Calculations on intermetallic Ag8Zn (I4/mmm) with r2SCAN yield a ħω_p (intraband, unscreened) of 8.39 eV, a minimum unscreened plasma energy over polarizations of 8.19 eV, a plasmonic figure of merit −ε′/ε″ at 633 nm of 10, a solar absorptance at zero transmittance of 7 %, a T_vis of a 10 nm film of 53 % and a hyperbolic bandwidth of 0.00 eV.
With HSE06, we obtain for rhenium nitride (ReN) (P-3m1) a calculated energy band gap of 0.00 eV.